CsTc$_{2}$F$_{11}$ (cesium technetium fluoride) (Ibam, No. 72)
functional: r²SCAN
energy above the ground-state hull: 0.0 meV per atom
cohesive energy of the solid: 4.11 eV atom⁻¹
density: 3.47 g/cc

Sc$_{4}$SbTe$_{3}$ (Pm$\bar{3}$m, No. 221)
functional: r²SCAN
magnetic moment: 0.0 Bohr magnetons per atom

ErPdAs (Pnma)
functional: r²SCAN
lightness (L*): 74
CIELAB a*: -1
color parameter b*: 3
CIELAB chroma: 3

Ba$_{2}$InPbP (barium indium lead phosphide), (010) thin film, roughly 10 angstroms thick, using the ordered phase's crystallographic axes, outermost indium atoms replaced by gallium
functional: GGA-PBEsol
WF: 3.2 eV

Y$_{3}$CoGa$_{3}$Si$_{2}$ (yttrium cobalt gallium silicide) (P$\bar{6}$2m, No. 189)
functional: r²SCAN
Y 4d PDOS at E$_{F}$ (states/eV/Y atom): 0.36
Co 3d PDOS at E$_{F}$ (states/eV/Co atom): 0.35
Ga 4s PDOS at E$_{F}$ (states/eV/Ga atom): 0.012
Ga 4p PDOS at E$_{F}$ (states/eV/Ga atom): 0.11
Si 3p PDOS at E$_{F}$ (states/eV/Si atom): 0.081

Ca2Ga2Se2S3 (P-3m1)
functional: HSE06+D3
calculated E$_{g}$: 2.0 eV

Sr$_{3}$BaSeTe$_{3}$ (Amm2, No. 38), (010) in-plane biaxial strain of -1%
functional: HSE06
volume: 37 Å^3/atom

C30H24Cl6N4O8Zn2 (P-1)
functional: r2SCAN+rVV10
elastic stiffness constant C$_{11}$: 30.3 GPa
elastic stiffness constant C$_{12}$: 12.6 GPa
elastic stiffness constant C$_{13}$: 8.6 GPa
elastic stiffness constant C$_{22}$: 24.2 GPa
elastic stiffness constant C$_{23}$: 8.7 GPa
elastic stiffness constant C$_{33}$: 19.5 GPa

RbMgFeF$_{6}$ (rubidium magnesium iron fluoride) (Imma, No. 74)
functional: r2SCAN+U shifted to the HSE06 gap
index of refraction along a at a wavelength of 589 nm: 1.45
refractive index along the b axis at 589 nm: 1.44
refractive index for 589 nm light polarised parallel to the c-axis: 1.45

Hf$_{6}$CrAl$_{2}$ intermetallic (P$\bar{6}$2m, No. 189)
functional: r²SCAN
nearest-neighbour Hf–Cr distance: 2.67 angstrom
nearest-neighbour Hf–Al distance: 2.94 angstrom

ZnAl$_{2}$Te$_{4}$ (zinc aluminum telluride) (I$\bar{4}$, No. 82)
functional: SCAN
remark: doubtful: it includes the strain energy of another functional's geometry
total energy with respect to the P$\bar{4}$2m structure: -8.18 meV per atom

RbInW$_{2}$O$_{8}$ (rubidium indium tungsten oxide) (P$\bar{3}$m1, No. 164), p-type conduction
functional: HSE06 + SOC
S at carrier concentration 1e+18 cm⁻³ and T = 600 K: 818 uV/K
S at carrier concentration 1e+19 cm⁻³ and T = 600 K: 620 uV/K
S at carrier concentration 1e+20 cm⁻³ and T = 600 K: 422 uV/K
S at carrier concentration 1e+21 cm⁻³ and T = 600 K: 223 uV/K